First-principles data

Calculations on VRu$_2$MoN$_4$ (P3m1) with PBEsol+DMFT yield an electronic heat capacity coefficient γ of 12.840 mJ/(mol K²).